## lithium palladium oxide Li2PdO2 (Immm, No. 71)
DFT (r2SCAN) results
volume of the unit cell: 103.0 Å³
number of atoms in the cell: 10
volume per atom: 10.30 Å³

## Sr2Ca2SO3 (Imm2)
DFT (r2SCAN) results
unit cell volume (16 atoms): 293.8 Å³

## MoONCl (P2_1/m, No. 11)
r2SCAN+D4 results
conventional cell volume (8 atoms): 147.0 Å³
volume per atom: 18.37 Å³

## strontium vanadium molybdenum oxide SrV2MoO8 (C2/m, No. 12)
DFT (r2SCAN) results
unit cell volume: 360.0 Å³
number of atoms in the cell: 24

## magnesium zinc oxide MgZnO2 (R-3m, No. 166)
DFT-PBEsol results
volume of the unit cell (hexagonal axes): 114.4 Å³
number of formula units Z: 3

## intermetallic CoNi2Cu3Sn2 (Pm, No. 6)
MACE-MPA-0 (machine-learned potential) results
cell volume V: 107.8 Å³
number of formula units Z: 1

## copper manganese oxide Cu4Mn3O8 (R-3m, No. 166)
DFT-PBE results
unit cell volume (hexagonal axes, Z = 3): 497.3 Å³

## magnesium tin oxide MgSn3O4 (P4mm, No. 99)
r2SCAN+rVV10 results
unit cell volume (Z = 1): 139.0 Å³

## lithium arsenide Li3As (P6_3/mmc, No. 194)
HSE06+D3 results
cell volume (Z = 2): 114.6 Å³

## L1₁-ordered PtCu
PET-OMat-S (machine-learned potential) results
conventional cell volume (hexagonal axes): 83.51 Å³
number of formula units Z: 3

## InB4N3As2 (R3m, No. 160)
hybrid DFT (HSE06) results
volume of the unit cell (hexagonal axes): 325.7 Å³
number of atoms in the cell: 30

## ZnAg2AsS4 (I-4, No. 82)
DFT (r2SCAN) results
conventional cell volume: 355.1 Å³
number of atoms in the cell: 16

## TiNb2SiC4 (P3m1, No. 156)
DFT (LDA) results
conventional cell volume (8 atoms): 99.55 Å³

## intermetallic Ta3VCo2 (Fmm2, No. 42)
DFT-PBEsol results
unit cell volume: 345.7 Å³
number of atoms in the cell: 24

## intermetallic Li2HfZn3 (P4/mmm, No. 123)
mBEEF results
remark: doubtful: the cell isn't fully relaxed
unit cell volume (6 atoms): 91.98 Å³
volume per atom: 15.33 Å³

## Ga23GdB8N32 (P1, No. 1)
DFT (r2SCAN) results
unit cell volume: 679.7 Å³
number of atoms in the cell: 64

## gallium aluminum arsenide Ga3AlAs4 (P-4m2, No. 115)
DFT-PBEsol results
volume of the conventional unit cell: 182.0 Å³
number of formula units Z: 1

## Ti5MoGa3 (P63/mcm)
DFT (r2SCAN) results
conventional cell volume (Z = 2): 283.5 Å³

## Al2S3 (Cm)
DFT (r2SCAN) results
unit cell volume: 479.3 Å³
number of formula units Z: 4
volume per atom: 23.96 Å³

## Sc5Ge3 (P63/mcm)
DFT (r2SCAN) results
unit cell volume: 322.1 Å³
number of atoms in the cell: 16

## L10 FeNi (P4/mmm, No. 123)
DFT (LDA) results
volume of the conventional unit cell (Z = 1): 20.62 Å³
volume per atom: 10.31 Å³

## Hg5MgS2Te4 (P3m1, No. 156)
DFT-PBEsol results
unit cell volume: 373.1 Å³
number of atoms in the cell: 12
volume per atom: 31.09 Å³

## silver aluminum titanium oxide AgAlTi2O6 (C2/m, No. 12)
DFT (r2SCAN) results
cell volume V: 666.0 Å³
number of formula units Z: 6

## Sc3Co2Ni (P4/mmm)
PET-OMat-S (machine-learned potential) results
cell volume (Z = 1): 92.69 Å³